DFT results

PuIrSn (P-62m) by DFT-r2SCAN → mean Bader charge (Pu) 1.36 e, mean Bader charge (Ir) -1.55 e, mean Bader charge (Sn) 0.19 e